Computed values

We ran r²SCAN on tetragonal Ga4Ir3RuCa2 in P-4m2 and found that its width of the hyperbolic region is 0.00 eV and its absorptive part ε2 of the interband dielectric function averaged from 800 to 2500 nm is 41.
We ran r2SCAN+rVV10 on monoclinic Sn2BiAgTe4 in P2/m and found that its width of the hyperbolic region is 0.00 eV and its absorptive part ε2 of the interband dielectric function averaged from 800 to 2500 nm is 56.
When hexagonal Nb5Si4 in P63/mcm is calculated with r²SCAN, the width of the hyperbolic region is 0.00 eV and the absorptive part ε2 of the interband dielectric function averaged from 800 to 2500 nm is 46.
We ran r²SCAN on orthorhombic Al7Ag5Ca in Imm2 and found that its width of the hyperbolic region is 0.00 eV and its absorptive part ε2 of the interband dielectric function averaged from 800 to 2500 nm is 46.
We ran r²SCAN on rhombohedral In2Ag4MgBa in R-3m and found that its width of the hyperbolic region is 0.00 eV and its absorptive part ε2 of the interband dielectric function averaged from 800 to 2500 nm is 34.
When NiIn3 in Cmcm is calculated with r²SCAN, the width of the hyperbolic region is 0.00 eV and the absorptive part ε2 of the interband dielectric function averaged from 800 to 2500 nm is 56.
When rhombohedral Ga2InLa4 in R-3m is calculated with r²SCAN, the width of the hyperbolic region is 0.00 eV and the absorptive part ε2 of the interband dielectric function averaged from 800 to 2500 nm is 40.
When YIr4Zn8 in I4/mmm is calculated with r²SCAN, the width of the hyperbolic region is 0.00 eV and the absorptive part ε2 of the interband dielectric function averaged from 800 to 2500 nm is 32.
When BaAu2Sn2 in I4/mmm is calculated with r²SCAN, the width of the hyperbolic region is 0.00 eV and the absorptive part ε2 of the interband dielectric function averaged from 800 to 2500 nm is 23.
We ran r²SCAN on YNi3Si in P4mm and found that its width of the hyperbolic region is 0.00 eV and its absorptive part ε2 of the interband dielectric function averaged from 800 to 2500 nm is 45.
When tetragonal SnPd6As in P4/mmm is calculated with r²SCAN, the width of the hyperbolic region is 0.00 eV and the absorptive part ε2 of the interband dielectric function averaged from 800 to 2500 nm is 42.
When Ir3AuZn4 in I4/mmm is calculated with r²SCAN, the width of the hyperbolic region is 0.00 eV and the absorptive part ε2 of the interband dielectric function averaged from 800 to 2500 nm is 29.
When orthorhombic CdCsH in Cmcm is calculated with r2SCAN+rVV10, the width of the hyperbolic region is 1.63 eV and the absorptive part ε2 of the interband dielectric function averaged from 800 to 2500 nm is 0.92.
When tetragonal Sn8MgSr2 in P4/mmm is calculated with r²SCAN, the width of the hyperbolic region is 0.00 eV and the absorptive part ε2 of the interband dielectric function averaged from 800 to 2500 nm is 63.
We ran r²SCAN on orthorhombic In2LaSr in Pmmm and found that its width of the hyperbolic region is 0.00 eV and its absorptive part ε2 of the interband dielectric function averaged from 800 to 2500 nm is 35.
When tetragonal In3Pd4Mn in P4/mmm is calculated with r²SCAN, the width of the hyperbolic region is 0.00 eV and the absorptive part ε2 of the interband dielectric function averaged from 800 to 2500 nm is 8.3.
When tetragonal Sn2Ga4NiLa2 in I4/mmm is calculated with r²SCAN, the width of the hyperbolic region is 0.00 eV and the absorptive part ε2 of the interband dielectric function averaged from 800 to 2500 nm is 50.
When tetragonal Al2ZnSc2 in P4/mbm is calculated with r²SCAN, the width of the hyperbolic region is 0.00 eV and the absorptive part ε2 of the interband dielectric function averaged from 800 to 2500 nm is 34.
We ran r²SCAN on tetragonal Zn6PtPd in P4/mmm and found that its width of the hyperbolic region is 0.00 eV and its absorptive part ε2 of the interband dielectric function averaged from 800 to 2500 nm is 19.
When tetragonal Mg3Y2Sr in P4/mmm is calculated with r²SCAN, the width of the hyperbolic region is 0.00 eV and the absorptive part ε2 of the interband dielectric function averaged from 800 to 2500 nm is 28.
We ran r²SCAN on hexagonal Zn3Au2Sc in P6/mmm and found that its width of the hyperbolic region is 0.00 eV and its absorptive part ε2 of the interband dielectric function averaged from 800 to 2500 nm is 52.
When monoclinic La4Sb2PS in P2/m is calculated with r2SCAN+rVV10, the width of the hyperbolic region is 0.00 eV and the absorptive part ε2 of the interband dielectric function averaged from 800 to 2500 nm is 2.2.
We ran r²SCAN on tetragonal AgPd3Sr2Ge4 in P-4m2 and found that its width of the hyperbolic region is 0.00 eV and its absorptive part ε2 of the interband dielectric function averaged from 800 to 2500 nm is 36.
We ran r²SCAN on orthorhombic In3MoNb12 in Pmmm and found that its width of the hyperbolic region is 0.00 eV and its absorptive part ε2 of the interband dielectric function averaged from 800 to 2500 nm is 65.
When hexagonal PtCaP in P-6m2 is calculated with r²SCAN, the width of the hyperbolic region is 0.85 eV and the absorptive part ε2 of the interband dielectric function averaged from 800 to 2500 nm is 9.6.
When Sc4MgRh2Pd in R-3m is calculated with r²SCAN, the width of the hyperbolic region is 0.00 eV and the absorptive part ε2 of the interband dielectric function averaged from 800 to 2500 nm is 38.
When rhombohedral InTeS2 in R-3m is calculated with r2SCAN+rVV10, the width of the hyperbolic region is 0.38 eV and the absorptive part ε2 of the interband dielectric function averaged from 800 to 2500 nm is 4.8.
When tetragonal Pt4Ca2Ge3P in P-4m2 is calculated with r²SCAN, the width of the hyperbolic region is 0.00 eV and the absorptive part ε2 of the interband dielectric function averaged from 800 to 2500 nm is 35.
When hexagonal SnPdTm in P-62m is calculated with r²SCAN, the width of the hyperbolic region is 0.00 eV and the absorptive part ε2 of the interband dielectric function averaged from 800 to 2500 nm is 23.
When tetragonal Ga2CuIrLa in P4/nmm is calculated with r²SCAN, the width of the hyperbolic region is 0.00 eV and the absorptive part ε2 of the interband dielectric function averaged from 800 to 2500 nm is 36.
When rhombohedral Ti3AgS6 in R-3 is calculated with r²SCAN, the width of the hyperbolic region is 0.09 eV and the absorptive part ε2 of the interband dielectric function averaged from 800 to 2500 nm is 6.0.
When orthorhombic In3Rh3Mg2 in Immm is calculated with r²SCAN, the width of the hyperbolic region is 0.00 eV and the absorptive part ε2 of the interband dielectric function averaged from 800 to 2500 nm is 24.